Simulation summary

Crystal  Symmetry  Case  Method  Sn IS vs. CaSnO3 or SnO2 [mm/s]  Quadrupole splitting ΔEQ of Sn [mm/s]  Electric field gradient Vzz at Sn [×10²¹ V/m²]  tin electric field gradient (EFG) asymmetry parameter
Ca2SnN  P2_1/m  tin-119 Mössbauer spectra  r²SCAN  2.49  2.02  -23.2  0.56